First-principles data

| formula | space group | system | theory | remark | result |
|---|---|---|---|---|---|
| monoclinic Cu3Sc2AlO6 | C2/m | - | SCAN | doubtful: it includes the strain energy of another functional's geometry | alloy formation enthalpy from the R-3m parent compounds CuAlO2 and CuScO2 32.50 meV per atom |
| Zn3PbTe4 | Pm-3m | - | PBEsol | - | DOS within ~0.2 eV of EF 0.262 states/eV per atom; arithmetic mean of the Voigt and Reuss shear moduli 26.50 GPa; isotropic Young's modulus in the Voigt–Reuss–Hill (VRH) scheme 68.77 GPa; C11 99.28 GPa; C12 35.28 GPa; C44 23.36 GPa |
| orthorhombic BaSrAlGe | Amm2 | - | HSE12s | - | cell volume per atom 34 A^3/atom |
| tetragonal TlCuGa2Te4 | I-42m | - | PET-OMat-S (machine-learned potential) | - | enthalpy of formation -0.2 eV/atom |
| orthorhombic Y3SbO7 | Cmcm | oxygen 1s core state, reference: IrO2, in space group 136 | r2SCAN | - | VBM-referenced binding energy (BE) 528.25 eV; core-level binding energy shift -1.75 eV; initial-state core-level shift -3.46 eV; screening contribution to the core-level shift 1.71 eV |
| monoclinic La3YFe4O12 | Pm | - | r2SCAN+U | - | B/G ratio 2.14; longitudinal acoustic velocity 6.77 km/s; shear wave velocity 3.64 km/s; Debye velocity 4.06 km/s; Debye temperature 528 K; minimum lattice thermal conductivity 1.5 W/mK |
| trigonal Er2CF2 | P-3m1 | - | r2SCAN | - | ΔE(VB1–VB2) 0.00 eV |
| monoclinic HgZnSe2 | Cm | Cm configuration, 54% heteroatomic pairs | r2SCAN50 | doubtful: it includes the strain energy of another functional's geometry | total energy minus that of the Cm configuration in which 58% of pairs are unlike 8.705 meV per atom |
| tetragonal GeP | - | - | r2SCAN | - | volume-normalized absorption cross section of a small nanosphere in water (400–700 nm) 8.6 μm²/μm³; volume-normalized absorption cross section of a small nanosphere in water (700–1350 nm) 3.0 μm²/μm³ |
| Ca2Ta2O7 | C2/m | - | r2SCAN | - | B/G ratio 2.99; longitudinal acoustic velocity 5.18 km/s; shear wave velocity 2.49 km/s; Debye velocity 2.80 km/s; Debye temperature 330 K; minimum lattice thermal conductivity 0.89 W/mK |
| orthorhombic Y5TaRu6 | Immm | - | r2SCAN | - | density of states at the Fermi level with spin-orbit coupling 0.50 per eV per atom; SOC-corrected cohesive energy 5.73 eV/atom |
| TiWIr6 | P-6m2 | - | r2SCAN | - | cell volume per atom 14 A^3/atom |
| HfZrTiNi4As4 | Pm | - | r2SCAN | - | elastic constant C11 226 GPa; elastic constant C12 102 GPa; elastic constant C13 94.2 GPa; elastic constant C22 232 GPa; elastic constant C23 107 GPa; elastic constant C33 272 GPa |
| FeSi17N24 | Pm | - | r2SCAN | - | max. atomic moment 2.91 μ_B; saturation magnetization 0.00 T; ferromagnetic stabilization energy relative to the lowest competing magnetic order -4 meV per magnetic atom |
| monoclinic C6H5Cl2N | P2_1/c | - | r2SCAN+rVV10 | - | enthalpy of formation -0.1 eV/atom |
| orthorhombic TaMoSi2 | Pmm2 | - | LDA | - | enthalpy of formation -0.3 eV/atom |
| orthorhombic Ta3Fe3Co3ZnAl2 | Imm2 | - | r2SCAN | - | cell volume per atom 13 A^3/atom |
| tetragonal Sr4CaO5 | I4/m | neutral O vacancy (V(O)), Wyck. 2b, frac. coords. 0 0 0.5, O-rich environment | r2SCAN | - | formation energy of the unrelaxed defect 7.05 eV; change in total magnetic moment 0.0 μ_B |
| monoclinic ZrOSe2 | P2_1/m | without spin polarization | r2SCAN+rVV10 | - | enthalpy of formation -1.8 eV/atom |
| Ag4SbS5 | I4/m | - | r2SCAN | - | reflectivity (450 nm) 29 %; reflectivity (550 nm) 23 %; reflectivity (633 nm) 30 %; reflectivity (650 nm) 31 % |
| monoclinic Ca2VO4 | P2_1/c | - | r2SCAN+U | - | mean combined spin moment of each V atom and the polarization it induces 1 μ_B |
| orthorhombic Ga2Se2S | Imm2 | temperature: 600 K | r2SCAN+rVV10 | - | frequency at 50% cumulative lattice thermal conductivity 50 cm-1; frequency at 90% cumulative lattice thermal conductivity 97 cm-1 |
| triclinic KLi4NbO5 | P-1 | - | r2SCAN | - | centre of the most intense infrared absorption band 548 cm-1; intensity of the strongest IR band 750 km/mol; total intensity of the IR-active modes 7351 km/mol; highest LO frequency of the IR-active modes 816 cm-1 |
| monoclinic W3MoSe7Te | Pm | neutral W vacancy (V(W)) (site 3 of 3), 24-atom simulation cell, with respect to the elemental phases | r2SCAN+D3(BJ) | - | formation energy 4.7 eV |